Computed values

## CdTaNi2 intermetallic in No. 123
DFT-PBEsol results
Debye temperature from elastic wave velocities: 302.4 K

## La4Si2O7Se3 in No. 141, N-for-Se substitution, Wyckoff site 4b, x = 0, y = 0.25, z = 0.38, growth conditions minimizing the defect formation energy
r2SCAN with HSE06 band edges results
remark: further charges may be stable
defect formation energy at the valence band maximum (q = 0): 3.81 eV
defect formation energy at the valence band maximum (q = -1): 4.48 eV